Calculated properties

Task: estimate the r2SCAN+rVV10 result for potassium sodium actinium chloride (K$_{2}$NaAcCl$_{6}$) [P2$_{1}$/c].
Answer: Na–Cl nearest-neighbor distance 2.77 Å, Ac–Cl nearest-neighbor distance 2.87 Å and K–Cl nearest-neighbor distance 3.11 Å

Q: What does r2SCAN+rVV10 give for the (112) surface of CsInO2 [I-42d]?
A: The surface energy is 0.99 J/m^2.